Calculations on PdAlSi (space group F-43m) with DFT (PBE) yield a theoretical density of 5.41 g/cm^3, an energy above the lowest-energy combination of other phases of 117 meV atom⁻¹, an E_coh of 4.39 eV atom⁻¹ and a total density of states (TDOS) at E_F of 0.34 per eV per atom.